Simulation summary

| Crystal | Functional | Volume of the unit cell (Z = 1) [Å³] | Volume per atom [Å³] |
|---|---|---|---|
| B2 AuTm | PBE+D3 | 43.14 | 21.57 |